Simulation summary

Ga2 O3 in R3m, #160 by r2SCAN+D3(BJ)-ATM → energy difference ΔE with respect to the C2/m phase 84.44 meV per atom